First-principles data

[DFT-r2SCAN] V₃AsN (#63): nearest neighbours (V–N) = 1.92 Å, nearest neighbours (V–As) = 2.56 Å
[DFT-r2SCAN] Cu₂Mg₃Sr (#191): nearest neighbours (Mg–Cu) = 2.74 Å, nearest neighbours (Sr–Cu) = 3.46 Å